Computed values

laihunite (Fe3Si2O8)
functional: r²SCAN + spin-orbit coupling
MAE per unit volume: 1.24 MJ/m³
anisotropy energy E_ani: 0.37 meV per magnetic atom